First-principles data

We ran HSE06 on CdMn₃Mg₄S₄Te₄ (Cm) and found that its volume of the unit cell (Z = 2) is 888.2 Å³.
We ran r2SCAN+D3(BJ) on β-Si₃N₄ and found that its volume of the unit cell (Z = 2) is 145.5 Å³ and its volume per atom is 10.39 Å³.
We ran LDA on TaTiN₂ (P3̄m1) and found that its volume of the unit cell (4 atoms) is 39.53 Å³ and its volume per atom is 9.882 Å³.
When AuCs₂AsI₆ (P4/mmm) is calculated with MACE-MPA-0 (machine-learned potential), the volume of the unit cell (10 atoms) is 428.0 Å³.
We ran LDA on Zn₃Mg₃GeS₈ (C2/m) and found that its volume of the unit cell is 517.0 Å³ and its number of atoms in the cell is 30.
When Mg₆SSe₂Te₃ (Pm) is calculated with r2SCAN+rVV10, the volume of the unit cell (Z = 1) is 345.2 Å³.
When Al₂YN₃ (P3m1) is calculated with PBE, the volume of the unit cell (Z = 1) is 78.47 Å³.
When Sr2TiTaO6 (P4/mmm) is calculated with optB88-vdW, the volume of the unit cell (Z = 1) is 127.8 Å³.
When HgBaS₂ (Pmc2₁) is calculated with PBE+D3, the volume of the unit cell (16 atoms) is 441.3 Å³.
We ran r²SCAN on Ga₂CuHf (Cmcm) and found that its volume of the unit cell (16 atoms) is 250.2 Å³ and its volume per atom is 15.64 Å³.
When Cd2ZnSeTe2 (P3m1) is calculated with Stillinger-Weber (force field), the volume of the unit cell (6 atoms) is 179.8 Å³.
We ran r²SCAN on Be₄Te₃Se (P4̄m2) and found that its volume of the unit cell is 169.8 Å³ and its number of formula units Z is 1.
When VTiGe₂ (Pmmm) is calculated with PBEsol, the volume of the unit cell is 59.06 Å³, the number of formula units Z is 1 and the volume per atom is 14.77 Å³.
We ran PBEsol on cubic VSrO₃ and found that its volume of the unit cell is 55.30 Å³ and its number of atoms in the cell is 5.
When L12 Al₃Nb is calculated with WC, the volume of the unit cell (4 atoms) is 62.69 Å³.
When In₅TaTi₆ (Cmmm) is calculated with r²SCAN, the volume of the unit cell is 456.2 Å³ and the number of formula units Z is 2.
We ran PBEsol on Zn₃Mg₂SSe₄ (P1) and found that its volume of the unit cell is 231.4 Å³ and its number of formula units Z is 1.
When Pt₂Pd₂GeSi₃ (Pm) is calculated with PBE, the volume of the unit cell is 125.3 Å³, the number of formula units Z is 1 and the volume per atom is 15.66 Å³.
We ran r²SCAN on SnPbCs₂Br₆ (I4/mmm) and found that its volume of the unit cell (20 atoms) is 815.9 Å³.
When Al₅Co₂ (P6₃/mmc) is calculated with AM05, the volume of the unit cell is 376.3 Å³ and the number of formula units Z is 4.
When Ba9Pd (P21/m) is calculated with r²SCAN, the volume of the unit cell is 1197 Å³ and the number of atoms in the cell is 20.
When SnZrPb₂O₆ (P4/mmm) is calculated with PBE, the volume of the unit cell (10 atoms) is 144.6 Å³.
When SnNi₄Sr₂As₃ (P4̄m2) is calculated with r²SCAN, the volume of the unit cell is 179.4 Å³ and the number of formula units Z is 1.
We ran BEEF-vdW on Mo₃Mn₂O₈ (P6₃mc) and found that its volume of the unit cell (26 atoms) is 306.8 Å³.
When PdKCsICl₃ (Pm) is calculated with r²SCAN, the volume of the unit cell is 250.7 Å³ and the number of atoms in the cell is 7.
We ran PBE+U on V₂TlAgO₆ (C2/c) and found that its volume of the unit cell (Z = 4) is 668.4 Å³.
When Os₂La₂O₁₁ (I4/mmm) is calculated with r²SCAN, the volume of the unit cell (30 atoms) is 475.2 Å³.
When AuZr₂Se₄ (Fd3̄m) is calculated with MACE-MPA-0 (machine-learned potential), the volume of the unit cell is 1425 Å³ and the number of atoms in the cell is 56.
We ran r2SCAN+SOC on A15 RhNb₃ and found that its volume of the unit cell is 136.4 Å³ and its number of atoms in the cell is 8.
We ran PBEsol on NiPdFeMn (P2/m) (remark: not the ground state) and found that its volume of the unit cell is 50.04 Å³ and its number of atoms in the cell is 4.
We ran r²SCAN on AuOs3O9 (P6/mmm) and found that its volume of the unit cell (Z = 1) is 169.7 Å³.
When SiCH₂Br₂ (Cc) is calculated with r2SCAN+rVV10, the volume of the unit cell is 462.0 Å³ and the number of formula units Z is 4.